Computed values

orthorhombic Ag₂AlZn₅ (Pbam)
functional: r2SCAN
ε_1 at 633 nm: -29
ε″(633 nm): 14

rhombohedral P₄Si₂W (R3m)
functional: r2SCAN
modulus of rigidity (G): 30 GPa
Young's modulus: 73 GPa

VTc(110)/tetragonal GeO₂(100) stack
functional: r2SCAN+rVV10
shortest interfacial contact distance: 1.91 Å
interfacial dipole: -1.02 eV

tetragonal ditantalum silicide (I4/mcm), substitutional Au impurity at the Si site, 1-in-8 replacement
functional: HSE06
remark: doubtful: it includes the strain energy of another functional's geometry
ΔE_sub: 2.23 eV

RbBr(100)/MgTe₂(100) heterojunction
functional: r2SCAN+rVV10 with HSE06 band edges
VBM of RbBr relative to MgTe₂: -1.71 eV
CBM of RbBr relative to MgTe₂: 1.91 eV

indium monophosphide, C-Si pair (C(P)–Si(In))
functional: r2SCAN
complex binding energy (energy cost of separating the pair) for C(P)⁻ + Si(In)⁺ → (C(P)-Si(In))⁰: 0.54 eV

triclinic Ag₃AuCd₂O₈ (P1̄)
functional: r2SCAN
maximum first-shell bond length around silver: 2.014 Å

ScAlP (Cmme)
functional: r2SCAN+rVV10
average volume per atom: 17.8 A^3/atom

tetragonal Ag₂LaO₂PuSe₂ (P4mm)
functional: HSE06
calculated band-gap energy: 1.77 eV

FeV3N4 (P-6m2)
functional: r2SCAN
formation energy from the elements: -1.01 eV/atom

rhombohedral CrDy₃O₆ (R3̄)
functional: r2SCAN
cutoff MFP giving half of the total lattice thermal conductivity at 300 K by the BTE with the r2SCAN meta-GGA: 160.3 nm
Γ_4ph/Γ_total of heat-carrying phonons at 300 K (r2SCAN, BTE): 2.1 %

orthorhombic platinum diboride (Pmmn)
functional: PBEsol
average volume per atom: 9.8 A^3/atom

triclinic AuBaF₆ (P1̄), at a temperature of 300 K
functional: r2SCAN
frequency ω at which the normalized cumulative κ_L of 100 nm grains reaches 50%: 54 1/cm
frequency ω at which the normalized cumulative κ_L of 100 nm grains reaches 90%: 203 1/cm

monoclinic AsBa₂GeP (P2₁/m)
functional: r2SCAN+rVV10
interband imaginary permittivity ε″ at 0.5 eV: 17
interband imaginary permittivity ε″ at 0.75 eV: 21
interband imaginary permittivity ε″ at 1 eV: 10
interband imaginary permittivity ε″ at 1.25 eV: 6.0
interband imaginary permittivity ε″ at 1.5 eV: 5.2
interband imaginary permittivity ε″ at 2 eV: 4.7

rhombohedral CaSrTe₂ (R3̄m), hole carriers
functional: r2SCAN+SOC
Seebeck coefficient S at T = 900 K and doping concentration 1e+18 cm⁻³: 606 μV/K
Seebeck coefficient S at T = 900 K and doping concentration 1e+19 cm⁻³: 408 μV/K
Seebeck coefficient S at T = 900 K and doping concentration 1e+20 cm⁻³: 219 μV/K
Seebeck coefficient S at T = 900 K and doping concentration 1e+21 cm⁻³: 77 μV/K

rhombohedral Cd₂S₃SeSn₂ (R3m)
functional: PET-OMAD-S (machine-learned potential)
B_0: 65 GPa

cubic S₈SnV₄ (F4̄3m)
functional: r2SCAN
B_0: 60 GPa

(021) orthorhombic CoCs₂O₃ surface (Cmce), outermost layer Cs, subsurface O (out of CoO), Cs, O, Co (out of CoO), O and 2 O
functional: r2SCAN+U
μ_loc (topmost O atoms): 0.50 Bohr magnetons
μ_loc (topmost Co atoms): 2.82 Bohr magnetons

monoclinic Pr₂Rb₃Se₆Sm (C2/m)
functional: r2SCAN+rVV10
formation energy from the elements: -2.02 eV/atom

cubic F₆KTc (Fm3̄m)
functional: r2SCAN
volume magnetization μ_0M: 0.13 T

Ni4Pt5 (I4/mmm)
functional: r2SCAN+SOC
spin magnetization: 0.45 T

(100) orthorhombic MoO₃Y surface (Pnma)
functional: band alignment (HSE06, as a correction to r2SCAN)
remark: about 0.5 eV more on a face of like energy
barrier height for electron injection from InP (HSE06): 2.71 eV

tetragonal Ni₂Si₃Ta (P4̄m2)
functional: r2SCAN+rVV10
density of states within about 0.2 eV of the Fermi energy: 0.453 states/eV per atom

tetragonal Ga₄Sc₅Zn (P4/mmm)
functional: r2SCAN
bare conduction-electron plasma energy E_p: 3.28 eV
smallest principal value of unscreened ħω_p: 2.42 eV
ħω of the lowest plasmon: 14.17 eV
plasmonic quality factor −ε_1/ε_2 at 633 nm: 0.05
solar absorptance of an opaque sample: 43 %
fraction of daylight transmitted by a 10-nm-thick film: 19 %